First-principles data

crystal & space group & theory & result & measured \\
\hline
YBiO4 & P2/c & GW (G₀W₀@r2SCAN) & computed smallest direct band-gap energy E_g,dir 2.33 eV; VBM quasiparticle weight Z 0.71; Z_CBM 0.77; computed fundamental gap including spin–orbit effects 2.30 eV; computed minimum vertical band gap in the presence of SOC 2.36 eV & - \\
CuPt-type In0.5Ga0.5P & - & HSE & computed smallest direct band-gap energy E_g,dir 1.48 eV; volumetric mass density 4.45 g/cc; energy relative to competing phases 40 meV atom⁻¹ & band gap = 1.85 eV (CuPt-ordered, 298 K, ordered alloy, smallest gap observed) \\
nickel trichloride & P312 & r2SCAN+U+rVV10 & computed smallest direct band-gap energy E_g,dir 0.86 eV & - \\
ordered BeSn0.5Ge0.5As2 & I-4 & HSE & computed smallest direct band-gap energy E_g,dir 1.61 eV; computed fundamental gap including spin–orbit effects 1.18 eV; computed minimum vertical band gap in the presence of SOC 1.49 eV & - \\
TiV2Se4S2 & P3m1 & HSE & computed smallest direct band-gap energy E_g,dir 0.88 eV & - \\
BaZn2F6 & P-31m & HSE & computed smallest direct band-gap energy E_g,dir 7.31 eV; computed fundamental gap including spin–orbit effects 7.11 eV & - \\
CaPtZn4 & F-43m & HSE & computed smallest direct band-gap energy E_g,dir 1.25 eV; computed fundamental gap including spin–orbit effects 0.21 eV; computed minimum vertical band gap in the presence of SOC 1.24 eV & - \\
CuAuSe3S & P21/m & HSE & computed smallest direct band-gap energy E_g,dir 1.13 eV; computed fundamental gap including spin–orbit effects 0.56 eV; computed minimum vertical band gap in the presence of SOC 1.14 eV & - \\